Q: What does DFT (r2SCAN) give for Hf2FeAl3 (space group P6_3/mmc)?
A: The plasma energy is 2.46 eV, the root mean square (RMS) electron velocity on the Fermi surface is 2.69 ×10⁵ m/s, the ρ·λ is 23.3 ×10⁻¹⁶ Ω m², the plasma frequency along the direction where it is lowest is 1.87 eV, the maximum Drude plasma frequency is 3.34 eV and the ρλ along the most favorable axis is 12.9 ×10⁻¹⁶ Ω m².

Q: What does DFT (r2SCAN) give for CoAsTe (space group Pmn21)?
A: The plasma energy is 1.70 eV, the root mean square (RMS) electron velocity on the Fermi surface is 3.60 ×10⁵ m/s, the ρ·λ is 66.3 ×10⁻¹⁶ Ω m², the plasma frequency along the direction where it is lowest is 1.42 eV, the maximum Drude plasma frequency is 2.00 eV and the ρλ along the most favorable axis is 53.2 ×10⁻¹⁶ Ω m².

Q: What does r²SCAN+rVV10 give for VNb2TaO8 (space group P2/m)?
A: The density of states within about 0.4 eV of the Fermi energy is 0.327 states/eV per atom, the spin polarization near the Fermi level is 64.25 % and the highest spin magnetic moment among all atomic sites is 1.964 Bohr magnetons.

Q: What does GAM give for CdZn6S7 (space group R3m) (remark: doubtful: it includes the strain energy of another functional's geometry)?
A: The E_form is -0.6 eV/atom.

Task: estimate the DFT (r2SCAN) result for TiMoN2 (space group Pmm2).
Answer: mean atomic volume 10 Å³/atom

Q: What does DFT (r2SCAN) give for MgTi2O2(PO4)2 (space group Fdd2)?
A: The DOS effective mass md* of the conduction band is 18 m0, the effective DOS Nc (T = 300 K) is 2e+21 cm^-3, the energy of the next conduction band above the lowest one is 0.00 eV, the hole effective mass mh* is 3.6 m0, the hole DOS mass mdh is 8.5 m0 and the 300 K effective density of valence-band states NV is 6.3e+20 cm^-3.

Task: estimate the r²SCAN+rVV10 result for BaZnBiSb (space group I4/mmm).
Answer: B0 41 GPa

Q: What does r²SCAN with HSE06 band edges give for La_Sr in Sr2Sn (space group Pnma) (Wyckoff 4c, x = 0.15, y = 0.25, z = 0.57, in the chemical potential limit that most favors the defect)?
A: The defect formation energy at the valence band maximum (q = +1) is -0.37 eV and the defect formation energy at the valence band maximum (q = 0) is 0.21 eV.

Task: estimate the r²SCAN+rVV10 result for Sr2MgBiSb (space group Cmc2_1).
Answer: vibrational Helmholtz free energy at 50 K 20 meV per atom, vibrational Helmholtz free energy at 100 K 13 meV per atom, vibrational Helmholtz free energy at 200 K -15 meV per atom, vibrational Helmholtz free energy at 298 K -54 meV per atom, vibrational Helmholtz free energy at 600 K -220 meV per atom and vibrational Helmholtz free energy at 1000 K -499 meV per atom

Q: What does vdW-DF-C09 give for diindium tritelluride (space group Imm2)?
A: The relative total energy (F-43m phase taken as zero) is -30.37 meV per atom.

Q: What does hybrid DFT (HSE06) give for NaInTe2 (space group I4/mcm)?
A: The computed band gap Eg is 1.4 eV.

Task: estimate the MVS result for zircon gadolinium vanadate (uniaxial strain ∥ [001]: -1.6%).
Answer: highest spin magnetic moment among all atomic sites 6.744 Bohr magnetons